- Tl$_4$Ta$_2$S$_{11}$ (space group P$\bar{1}$, #2): r2SCAN+rVV10 distance to the next valence band 0.04 eV
- Pd3Pt5 (space group P4/mmm): DFT-r2SCAN interband ε2 (3 eV) 11, interband ε2 (5 eV) 4.3
- HfV$_4$B$_2$ (space group Cmmm, #65): DFT-r2SCAN shear modulus 101 GPa, Young's modulus 259 GPa, Poisson ratio 0.29, density 8.00 g/cm³, hydrostatic bulk modulus 203 GPa, universal anisotropy index 1.8
- InTaN (space group P$\bar{3}$m1, #164): DFT-r2SCAN net moment 0.00 μB/atom
- C$_{15}$H$_{11}$NS (space group Cmc2$_1$, #36): r2SCAN+rVV10 gap slope with pressure -181 meV/GPa, theoretical gap slope with log volume 2.10 eV, theoretical least direct gap slope with log volume 2.10 eV, hydrostatic bulk modulus 11.6 GPa
- Pb$_2$CuCl$_6$ (space group P2$_1$/c, #14): r2SCAN+U+rVV10 Curie temperature 0.84 K, mean field temperature 1.2 K, Curie Weiss temperature 1.2 K, magnon bandwidth 1.5 meV, spin wave stiffness 3.5 meV Å², exchange stiffness 0.01 pJ/m
- Hf$_2$Ni$_9$Cu (space group P4/mmm, #123): DFT-r2SCAN plasma frequency 2.97 eV, rms Fermi velocity 2.79 ×10⁵ m/s, resistivity times mean free path 17.5 ×10⁻¹⁶ Ω m², lowest plasma frequency 2.00 eV, highest plasma frequency 3.35 eV, resistivity times mean free path along best axis 13.6 ×10⁻¹⁶ Ω m²
- Ba$_5$Sr$_4$In$_4$ (space group I4/m, #87): DFT-r2SCAN volume 43.6 Å³/atom
- V$_6$Zn (space group R$\bar{3}$, #148): DFT-r2SCAN energy of formation -0.02 eV/atom
- Nd10S19 (space group P42/n), interstitial H, in the growth that favours it most: r2SCAN with HSE06 band edges (remark: further charges may be stable) formation energy with Fermi level in mid gap 1.12 eV
- Th$_4$N$_4$BrF$_3$ (space group I4mm, #107): PET-MAD-S 1.6 (machine-learned potential) lowest optical phonon at the zone centre (negative if imaginary) -103.2 cm⁻¹
- In4AtBr3 (space group Cmmm): r2SCAN+rVV10 energy above hull 79 meV/atom, density 5.10 g/cm³, formation energy with spin-orbit coupling -0.546 eV/atom
- Na$_3$SbF$_6$ (space group R3, #146): DFT-PBEsol volume 14.5 Å³/atom
- BaCo$_2$(PO$_4$)$_2$ (space group P2$_1$/c, #14): r2SCAN+U isochoric specific heat at 298 K 0.503 J/(g K)
- La$_3$PdZn (space group C2/m, #12): DFT-r2SCAN unscreened plasma energy of free electrons 2.32 eV, least unscreened plasma energy over polarisations 1.91 eV, lowest plasmon 11.02 eV, plasmonic quality −ε1/ε2 at 633 nm 0.33, sunlight absorbed by an opaque piece 37 %, daylight through a 10 nm film 22 %
- C$_{18}$H$_{10}$Cl$_2$O$_2$S$_2$ (space group P$\bar{1}$, #2): DFT (LDA) (remark: doubtful) mean electron mass 5.55 m_e
- Au2MoO4 (space group P2/c): DFT-r2SCAN density 9.30 g/cm³, cohesive energy 4.57 eV/atom
- LiTlS (space group P3m1, #156): GW (G0W0 from HSE06) theoretical band gap 2.49 eV
- Nb$_2$AlC(0001) on a TaON(100) substrate: r2SCAN+rVV10 shortest distance across 2.14 Å, interface dipole -0.04 eV
- RbGdMnS$_3$ (space group Cmcm, #63): r2SCAN+rVV10 band centre from the valence band top (filled shells, Mn 3d) -2.43 eV, electrons per atom (filled shells, S 3p) 4.9, band centre from the valence band top (filled shells, S 3p) -2.26 eV
- Y$_5$GeSe$_4$ (space group I4/m, #87): DFT-r2SCAN energy of formation -1.91 eV/atom
- Ra$_8$In$_8$O$_{19}$ (space group Cm, #8): DFT-r2SCAN bulk modulus 85 GPa
- MgCd$_2$ZnSe$_4$ (space group Amm2, #38): SG4 hole mass (harmonic mean over directions) 0.242 m_e
- Sc2Cu3 (space group Fdd2): DFT-r2SCAN electrons per atom (filled shells, Sc 3d) 1.9, band centre from the Fermi level (filled shells, Sc 3d) -1.88 eV, electrons per atom (filled shells, Cu 3d) 9.7, band centre from the Fermi level (filled shells, Cu 3d) -3.45 eV
- Na$_2$SrThCl$_8$ (space group P2/m, #10): DFT-HSE06 theoretical band gap 5.22 eV
- CsKBiF$_6$ (space group P$\bar{3}$1c, #163): r2SCAN shifted to the HSE06 gap direct absorption at 589 nm 0.00 per μm
- MgTiSiO$_5$ (space group Cc, #9), free holes: HSE06 with spin–orbit coupling highest power factor over relaxation time (300 K) 18 ×10¹⁰ W/(m K² s), highest power factor over relaxation time (600 K) 24 ×10¹⁰ W/(m K² s), highest power factor over relaxation time (900 K) 24 ×10¹⁰ W/(m K² s)
- PrZn$_5$ (space group P6/mmm, #191): DFT-r2SCAN mean interband ε2 from 800 to 2500 nm 30
- Ba2ZnBi2 (space group Ibam), Ba on Zn's site, in the growth that favours it most: r2SCAN+rVV10 with HSE06 band edges formation energy with Fermi level in mid gap 1.76 eV
- La$_2$Nb$_2$O$_5$Se$_2$ (space group I4/mmm, #139): DFT-r2SCAN reflectance (450 nm) 18 %, reflectance (550 nm) 13 %, reflectance (633 nm) 8 %, reflectance (650 nm) 9 %
- ScIn$_2$N$_3$ (space group Cmc2$_1$, #36): DFT-r2SCAN theoretical band gap 1.90 eV
- TeSe2 (space group P-3m1): r2SCAN+rVV10 net moment 0.00 μB/atom